Computed values

r2SCAN gives Na6CoSe4 [P63mc] a lattice vibrational entropy at 50 K of 52 J/(mol K), a lattice vibrational entropy at 100 K of 156 J/(mol K), a lattice vibrational entropy at 200 K of 314 J/(mol K), a lattice vibrational entropy at 298 K of 416 J/(mol K), a lattice vibrational entropy at 600 K of 604 J/(mol K) and a lattice vibrational entropy at 1000 K of 742 J/(mol K).
r2SCAN predicts that BaTi12Se16 [P-1] has a distance to the convex hull of 0.0 meV atom⁻¹, a crystal binding energy relative to isolated atoms of 4.84 eV atom⁻¹, a DOS at the Fermi level of 0.28 per eV per atom, an unrenormalised electronic heat capacity coefficient of 19.4 mJ/(mol K²) and a theoretical density of 5.34 g/cm^3.
When Hf5GaSb3 (P63/mcm) is measured, the density is 12.398 g/cm³ (hexagonal, X-ray density). r2SCAN predicts that Hf5GaSb3 [P63/mcm] has a distance to the convex hull of 0.0 meV atom⁻¹, a crystal binding energy relative to isolated atoms of 5.32 eV atom⁻¹, a DOS at the Fermi level of 0.35 per eV per atom, an unrenormalised electronic heat capacity coefficient of 7.38 mJ/(mol K²), a theoretical density of 12 g/cm^3 and an energy of formation including the spin-orbit interaction of -0.628 eV atom⁻¹.
r2SCAN predicts that ordered AuGa0.5Al0.5 [#160] has a distance to the convex hull of 121 meV atom⁻¹, a crystal binding energy relative to isolated atoms of 3.51 eV atom⁻¹, a DOS at the Fermi level of 0.32 per eV per atom, an unrenormalised electronic heat capacity coefficient of 1.50 mJ/(mol K²), a theoretical density of 11.25 g/cm^3 and an energy of formation including the spin-orbit interaction of -0.201 eV atom⁻¹.
r2SCAN+rVV10 gives TiPtBi [R-3m] a distance to the convex hull of 83 meV atom⁻¹, a crystal binding energy relative to isolated atoms of 5.11 eV atom⁻¹, a DOS at the Fermi level of 0.54 per eV per atom, an unrenormalised electronic heat capacity coefficient of 3.78 mJ/(mol K²), a theoretical density of 10.77 g/cm^3 and an energy of formation including the spin-orbit interaction of -0.554 eV atom⁻¹.
r2SCAN+rVV10 predicts that amorphous SbSe (atomic ratio Sb:Se = 27:73) has a phonon entropy at 300 K of 5.41 k_B per atom and a zero-point energy (ZPE) of 22.4 meV atom⁻¹.
r2SCAN gives CoSb3 a relative formation volume ΔVf/V_elements of -11.9 %, an enthalpy of formation of -57.6 kJ/mol, an E(compound) − E(competing phases) of -28.8 kJ/mol, a Young's modulus of elasticity of 160 GPa, a B0 of 92 GPa and an elastic shear modulus of 66 GPa.
r2SCAN predicts that BaSrMgSn [#216] has a distance to the convex hull of 147 meV atom⁻¹, a crystal binding energy relative to isolated atoms of 2.65 eV atom⁻¹, a DOS at the Fermi level of 0.22 per eV per atom, an unrenormalised electronic heat capacity coefficient of 2.08 mJ/(mol K²), a theoretical density of 4.20 g/cm^3 and an energy of formation including the spin-orbit interaction of -0.455 eV atom⁻¹.